r²SCAN, from the optical spectrum predicts that Sc21Zr6N26 [R-3m, No. 166] has an intraband plasma frequency of 3.77 eV.